Compound  Symmetry  Case  Method  Remark  Result
hexagonal TbPt2Sn  P63/mmc, No. 194  -  DFT (r2SCAN)  -  Im ε_inter at ħω = 3 eV 10; Im ε_inter at ħω = 5 eV 8.7
trigonal ScTlSe2O8  P-3m1, No. 164  -  HSE06+BSE  doubtful: the result may have an error that comes from the set-up or the analysis  binding energy of the first direct exciton 1.696 eV; excitation energy of the lowest-lying bright excitonic state 3.535 eV; photon energy at which the absorption coefficient reaches 10 μm⁻¹ 4.346 eV
wurtzite zinc(II) oxide  P63mc, No. 186  Ag_Zn–Sn_Zn pair  hybrid DFT (HSE06)  -  total magnetization for charge state q = +2 1 Bohr magnetons; total magnetization for charge state q = +1 0 Bohr magnetons
monoclinic Hf3ZrO  C2/m, No. 12  -  r2SCAN with the coupling to phonons  -  linear specific heat coefficient at the r2SCAN level 7.34 mJ/(mol K²)